Computed values

monoclinic GaSn2 [C2/m, monoclinic] | PBEsol | cell volume V (6 atoms) 143.1 Å³
PaRu3C [Pm-3m] | r2SCAN | cell volume V (5 atoms) 71.75 Å³
Ge2N2O [Cmc21] | PET-OMat-S (machine-learned potential) | cell volume V 285.9 Å³ | number of atoms in the cell 20
ScPd9Cu2 [P4/mmm] | r2SCAN | cell volume V 176.0 Å³ | number of atoms in the cell 12
tetragonal CuInSn [P42/mmc, tetragonal] | HISS | cell volume V 128.8 Å³ | number of atoms in the cell 6
monoclinic AlCl3 (aluminium chloride) [C2/m, monoclinic] | HSE06 | cell volume V 424.6 Å³ | number of formula units Z 4
monoclinic PdPtS2Se2 [P21/c, monoclinic] | LDA | cell volume V 238.1 Å³ | number of atoms in the cell 12
Mg4LaIn3 [P4/mmm] | optB86b-vdW | cell volume V 208.2 Å³ | number of formula units Z 1 | volume per atom 26.03 Å³
tetragonal Al2Ir3Mn [P4/mmm, tetragonal] | r2SCAN | cell volume V 81.96 Å³ | number of atoms in the cell 6
NaLaTi2O6 [I-42m] | SevenNet-l3i5+D3(BJ) (machine-learned potential) | cell volume V (20 atoms) 230.7 Å³
cubic Ba2IrO6Sc [Fm-3m, cubic] | PET-OMat-S (machine-learned potential) | cell volume V (40 atoms) 557.3 Å³
tetragonal BaCu2Ge2 [I4/mmm, tetragonal] | r2SCAN | cell volume V (10 atoms) 200.8 Å³ | volume per atom 20.08 Å³
rhombohedral Al2HfO6Sr [R32, rhombohedral] | PBEsol | cell volume V (hexagonal axes, 30 atoms) 304.0 Å³
cubic Ba2LaO6P [Fm-3m, cubic] | RPBE | cell volume V 583.5 Å³ | number of formula units Z 4
AgBiSe [Pnma] | r2SCAN | cell volume V (12 atoms) 371.0 Å³
LaAg6Ga2 [P4/mmm] | r2SCAN | cell volume V (Z = 1) 174.9 Å³ | volume per atom 19.43 Å³